1. trigonal Y3PBi2 in P-3m1: MACE-MPA-0 (machine-learned potential) G_H 34.85 GPa, Hill-averaged Young's modulus 87.68 GPa, stiffness matrix element C11 99.65 GPa, stiffness matrix element C12 30.76 GPa, stiffness matrix element C13 46.92 GPa, stiffness matrix element C33 95.69 GPa
2. orthorhombic Ag5Ge in Cmmm: r2SCAN shear modulus of elasticity 22.2 GPa, E 61.9 GPa, Poisson ratio 0.40, ρ_calc 9.78 g/cm³, bulk modulus B 98.5 GPa, A_U 2.7
3. La2NiRh3 in R-3m: r2SCAN ρλ product along the least favorable axis 19.7 ×10⁻¹⁶ Ω m²
4. rhombohedral SbN9 in R-3, at a pressure of 2 GPa: evGW0@r2SCAN theoretical energy gap 4.79 eV
5. TaSe2 in P63mc: r2SCAN+rVV10 interband contribution to ε_2 at 3 eV 3.2, interband contribution to ε_2 at 5 eV 9.7
6. cubic Cs2AgNdBr6 in Fm-3m: HSE06 (remark: 4f levels left out) theoretical energy gap 4.61 eV
7. AgMg2GaTe4 in I-42m: r2SCAN+rVV10 and r2SCAN C11 55.5 GPa, C12 37.2 GPa, C13 37.2 GPa, C33 53.7 GPa, C44 19.7 GPa, C66 21.1 GPa
8. hexagonal Mg3CoRh2Sn3 in P-62m: r2SCAN interband contribution to ε_2 at 3 eV 13, interband contribution to ε_2 at 5 eV 8.5